With PET-OMAD-S (machine-learned potential), we obtain for W₂NbTa [#225] a volume of 16.5 Å^3/atom. With HSE06, we obtain for AlB₃P₂As₂ [#35] a volume of 14.8 Å^3/atom.